First-principles data

Formula; Symmetry; Method; Harmonic vibrational heat capacity at 298 K calculated with r2SCAN [J/(mol K)]
orthorhombic CsSc2Zr14Ga4Si10Sb2; Cmmm, #65; r2SCAN, harmonic, at constant volume; 746
orthorhombic yttrium niobium nitride YNb2N4; Cmcm, #63; r2SCAN, harmonic, at constant volume; 133.0